First-principles data

We ran r2SCAN+rVV10 on orthorhombic LaSc$_{4}$Te$_{6}$ [#63] and found that its plasma frequency is 2.45 eV, its rms Fermi velocity is 3.60 ×10⁵ m/s, its resistivity times mean free path is 31.2 ×10⁻¹⁶ Ω m², its lowest plasma frequency is 0.87 eV, its highest plasma frequency is 2.95 eV and its resistivity times mean free path along best axis is 21.9 ×10⁻¹⁶ Ω m².
We ran r2SCAN+U on monoclinic MnPdO$_{4}$ [#10] and found that its density is 6.33 g/cm³ and its energy above competing phases is 29 meV/atom.
When trigonal Cd$_{3}$Hg$_{3}$S$_{2}$Se$_{4}$ [#156] is calculated with r²SCAN, the energy of formation is -0.48 eV/atom.
We ran r2SCAN+rVV10 on wurtz-stannite AgCd$_{2}$GaSe$_{4}$ and found that its elastic constant (C11) is 76.8 GPa, its elastic constant (C12) is 48.0 GPa, its elastic constant (C13) is 41.6 GPa, its elastic constant (C22) is 76.8 GPa, its elastic constant (C23) is 41.9 GPa and its elastic constant (C33) is 91.1 GPa.
When a-Al$_{0.51}$Si$_{0.29}$Ca$_{0.2}$O$_{1.54}$ is calculated with r2SCAN+rVV10 (remark: a learned potential made the glass; this method failed its lab check; its conductivities tend to be low), the Allen-Feldman thermal conductivity at 300 K is 1.01 W/(m K) and the thermal diffusivity at 300 K is 0.475 mm²/s.
We ran r2SCAN+U on Co3Mn2Cr3O16 [Cm] and found that its nearest neighbours (Cr–O) is 1.81 Å, its nearest neighbours (Co–O) is 1.84 Å and its nearest neighbours (Mn–O) is 1.87 Å.
We ran mBEEF on rhombohedral InAu$_{2}$Sb [#166] (uniaxially strained by +2.4% along [1$\bar{1}$00]) and found that its volume is 22.4 Å³/atom.
When orthorhombic SrCa$_{2}$Zn$_{2}$ [#65] is calculated with r²SCAN, the net moment is 0.00 μB/atom.
When monoclinic Ba$_{2}$Au$_{2}$Ga [#12] is calculated with r²SCAN, the states at Fermi level with spin-orbit coupling is 0.57 per eV per atom.
We ran r²SCAN on α-AgCuPO$_{4}$ (calculated at 300 K) and found that its lattice thermal conductivity is 1.2 W/(m K), its isotopically pure lattice thermal conductivity is 1.2 W/(m K), its lattice thermal conductivity in 100 nm grains is 1.1 W/(m K), its lattice thermal diffusivity is 0.46 mm²/s, its isochoric heat capacity is 2.55 MJ/(m³ K) and its heat capacity weighted anharmonic linewidth percent of frequency is 5.3.
When the (110) surface of tetragonal Ti$_{3}$Ru [#123] (d$_{slab}$ = 4.3 Å) is calculated with HSE03, the calculated band gap is 0.00 eV.
When a Mg dopant on a Ga site ($\mathrm{Mg_{Ga}}$) in triclinic ordered In$_{0.25}$Ga$_{1.75}$O$_{3}$ [#2] (Wyckoff 2i, x = 0.28, y = 0.04, z = 0.04, growth conditions giving the defect its lowest formation energy) is calculated with r2SCAN with HSE06 band edges (remark: further charges may be stable), the formation energy with Fermi level in mid gap is 1.11 eV.
We ran r²SCAN on orthorhombic PbSi$_{5}$C$_{6}$ [#25] and found that its energy of formation is 0.02 eV/atom.
We ran HSE on C2H7NaO4S2 [Pna21] and found that its calculated least direct gap is 5.76 eV and its calculated band gap with spin-orbit coupling is 5.76 eV.
We ran r²SCAN on orthorhombic SrNiC$_{2}$ [#38] and found that its elastic constant (C44) is 113 GPa, its elastic constant (C55) is 54.7 GPa and its elastic constant (C66) is 51.9 GPa.
We ran r²SCAN on In3AlF6 [Fm-3m] and found that its electron density of states mass is 1.7 m_e, its effective density of conduction states at 300 K is 5.7e+19 per cm³, its distance to the next conduction band is 0.84 eV, its hole mass is 8.7 m_e, its hole density of states mass is 8.3 m_e and its effective density of valence states at 300 K is 6e+20 per cm³.
We ran r²SCAN on monoclinic Pd$_{2}$Ag$_{3}$Au$_{4}$ [#12] and found that its states at Fermi level with spin-orbit coupling is 0.27 per eV per atom.
We ran r²SCAN on a dilute Pt solute in Ti5NiSb3 [P63/mcm] (remark: it replaces Ni) and found that its heat of solution at saturation is 0.32 eV and its change of volume is 6.4 Å³ per solute atom.
When monoclinic Rb$_{2}$SiSeS$_{2}$ [#12] is calculated with r2SCAN+rVV10, the field gradient Vzz (Si) is -3.39 ×10²¹ V/m², the field gradient's asymmetry (Si) is 0.74, the field gradient Vzz (Se) is 30.2 ×10²¹ V/m² and the field gradient's asymmetry (Se) is 0.10.
When Y2Pt6GaB [R-3m] is calculated with r²SCAN, the energy of formation is -1.00 eV/atom.
We ran r2SCAN+rVV10 on a-Ti$_{0.73}$Bi$_{0.27}$O$_{1.87}$ (remark: a learned potential made the glass) and found that its harmonic heat capacity (500 K) is 0.524 J/(g K) and its harmonic heat capacity (600 K) is 0.542 J/(g K).
When Cr2(CN2)3 [R-3c] is calculated with r²SCAN, the bulk modulus is 107 GPa.
We ran r²SCAN on BiNb3(PO4)6 [R3] (remark: signs depend on the cell's orientation) and found that its ions' part of the Pockels coefficient (r33) is 0.98 pm/V, its ions' part of the Pockels coefficient (r11) is -0.31 pm/V, its ions' part of the Pockels coefficient (r13) is -0.20 pm/V, its ions' part of the Pockels coefficient (r22) is -0.02 pm/V, its ions' part of the Pockels coefficient (r41) is -0.30 pm/V and its ions' part of the Pockels coefficient (r51) is 0.45 pm/V.
We ran r²SCAN on cubic Mg$_{4}$Ir$_{7}$As$_{6}$ [#229] and found that its colour CIELAB (L*) is 75, its colour CIELAB (a*) is -1, its colour CIELAB (b*) is 8 and its colour CIELAB (C*) is 8.